Computed values

Y6TaO12 [R-3] by r2SCAN meta-GGA -> equilibrium volume at room temperature 13.69 Å³ per atom, theoretical density at a temperature of 300 K 5.79 g/cm3, static-lattice bulk modulus 162 GPa